compound  symmetry  theory  result
CaPbS2  C2/m, No. 12  PET-OMAD-S (machine-learned potential)  volume of the conventional unit cell (Z = 6) 581.3 Å³; volume per atom 24.22 Å³
Cu2S  Pbcn, No. 60  HSE  unit cell volume (Z = 4) 182.9 Å³
Co3Ir2Si5  C2/m  r²SCAN  cell volume 238.4 Å³; number of atoms in the cell 20
Ba2BiTaO6  P4/mmm, No. 123  GGA-PBEsol  volume of the conventional unit cell 156.2 Å³; number of atoms in the cell 10
Cs2FeF4  I4/mmm, No. 139  r2SCAN+U  unit-cell volume 272.3 Å³; number of formula units Z 2; volume per atom 19.45 Å³
Y2Pt2BiSb  Pm, No. 6  r²SCAN  cell volume 586.8 Å³; number of formula units Z 4; volume per atom 24.45 Å³
Ga2GeSiO7  Cm, No. 8  GGA-PBEsol  unit cell volume 242.5 Å³; number of atoms in the cell 22; volume per atom 11.02 Å³
Ce3HfO8  Pm-3m  r²SCAN  unit cell volume 151.9 Å³; number of atoms in the cell 12; volume per atom 12.66 Å³
Ni5S8  R-3m, No. 166  r2SCAN+rVV10  volume of the conventional unit cell (hexagonal axes, 39 atoms) 593.2 Å³
Ge3Si5  Amm2  GFN1-xTB (tight binding)  volume of the conventional unit cell (16 atoms) 365.2 Å³; volume per atom 22.82 Å³
LiV2Al2C  P6_3/mmc, No. 194  r2SCAN+rVV10  conventional cell volume 160.8 Å³; number of atoms in the cell 12
Be3CdZn2Te6  P3m1, No. 156  r2SCAN+D3(BJ)-ATM  volume of the conventional unit cell 314.4 Å³; number of formula units Z 1; volume per atom 26.20 Å³
Al6SbAs5  Cm, No. 8  BEEF-vdW  cell volume (Z = 2) 615.2 Å³
CuAlSn2O6  R3, No. 146  BEEF-vdW  unit cell volume (hexagonal axes, 30 atoms) 342.9 Å³
HgZn3Te4  Amm2  r²SCAN  volume of the unit cell (16 atoms) 483.4 Å³
GaAl2As2Bi  P3m1  GGA-PBEsol  volume of the unit cell (6 atoms) 153.8 Å³
Bi16Zr7SiO40  Cm, No. 8  r2SCANh  cell volume V (Z = 2) 1701 Å³; volume per atom 13.29 Å³
niggliite (PtSn)  -  r²SCAN  cell volume 81.37 Å³; number of formula units Z 2
In4SnS8  R3m, No. 160  HSE  volume of the conventional unit cell (hexagonal axes, Z = 3) 925.5 Å³
ordered In0.5Ga0.5Te0.5S0.5  Pm, No. 6  PET-OMAD-S+D3(BJ) (machine-learned potential)  unit cell volume (8 atoms) 209.8 Å³
LaWSbO6  P2_12_12_1, No. 19  GGA-PBEsol  volume of the unit cell 542.9 Å³; number of formula units Z 4; volume per atom 15.08 Å³
MoCl6  P-31m, No. 162  PET-OMat-S+D3(BJ) (machine-learned potential)  unit-cell volume (Z = 1) 175.6 Å³; volume per atom 25.08 Å³
Li2GaTi2IrO8  P2_12_12_1, No. 19  r2SCAN+U  volume of the unit cell 574.0 Å³; number of formula units Z 4
ordered CsK1.5Na0.5H2F  C2, No. 5  r²SCAN  volume of the conventional unit cell (24 atoms) 561.3 Å³